Simulation summary

DFT (LDA) gives HfAgAu<sub>3</sub> (space group Amm2) a conventional cell volume (Z = 4) of 343.8 Å³.